formula; space group; functional; remark; result
silica (SiO2); #191; r2SCAN; -; cell volume (Z = 4) 189.7 Å³
Fe4NbZr; #216; SevenNet-0 (machine-learned potential); -; "unit cell volume 334.7 Å³; number of atoms in the cell 24; volume per atom 13.94 Å³"
Ga2SbP; P-4m2; PET-MAD-S 1.6 (machine-learned potential); -; cell volume V (4 atoms) 97.30 Å³
MnFePtNi9; P4mm; MACE-MPA-0 (machine-learned potential); -; "volume of the unit cell 139.4 Å³; number of atoms in the cell 12"
Ti3MoAl2; P4/mmm; PET-OMat-S (machine-learned potential); -; "unit cell volume 97.36 Å³; number of atoms in the cell 6; volume per atom 16.23 Å³"
C14 HfOs2; -; MACE-MPA-0 (machine-learned potential); -; "volume of the conventional unit cell 201.4 Å³; number of formula units Z 4"
alpha-aluminum oxyhydroxide; -; r²SCAN+D3; -; "unit cell volume 116.5 Å³; number of formula units Z 4; volume per atom 7.280 Å³"
AuZn3Zr4; #123; r2SCAN; -; "cell volume V 149.9 Å³; number of atoms in the cell 8"
Pb3SeSn2Te4; #44; PBEsol; -; volume of the unit cell (20 atoms) 629.7 Å³
Ca2InPd; #225; r2SCAN; -; cell volume V (Z = 4) 398.1 Å³
ordered TiPtCuIn0.5Al0.5; #115; r²SCAN+rVV10; -; "volume of the unit cell 119.2 Å³; number of atoms in the cell 8"
CoFeMn2Ni8; #69; r2SCAN; not the ground state; "unit cell volume 535.5 Å³; number of formula units Z 4"
cesium chromium trichloride (CsCrCl3); #140; r²SCAN+U; -; unit-cell volume (Z = 4) 539.0 Å³
tantalum nitride (TaN); #194; PET-OMAD-S (machine-learned potential); -; "cell volume V 42.54 Å³; number of formula units Z 2"
BaSn5; P6/mmm; RPBE; -; unit-cell volume (Z = 1) 192.1 Å³
CoTeY3; #11; r2SCAN; -; "volume of the conventional unit cell (Z = 2) 260.2 Å³; volume per atom 26.02 Å³"
N6TaTi5; #164; r²SCAN+SOC; -; unit cell volume (Z = 1) 116.1 Å³
Al4FeSc2Sn2; #139; MACE-MPA-0 (machine-learned potential); -; unit cell volume (18 atoms) 338.8 Å³
Cd2ZnO3; Immm; PBE; -; "unit-cell volume (12 atoms) 150.5 Å³; volume per atom 12.54 Å³"
hafnium(IV) nitride (Hf3N4); #166; PET-OMAD-S (machine-learned potential); -; cell volume (hexagonal axes, Z = 3) 246.8 Å³
Fe2Ni; #139; PBE; -; "volume of the unit cell 68.48 Å³; number of atoms in the cell 6"
Cl6Co2Fe; #72; r²SCAN+U+rVV10; -; unit cell volume (Z = 4) 919.8 Å³
CuO2Pb; #129; rev-vdW-DF2; -; unit cell volume (8 atoms) 127.3 Å³
Ag2Au3Zn3; #71; PBEsol; -; "volume of the unit cell 250.6 Å³; number of atoms in the cell 16; volume per atom 15.66 Å³"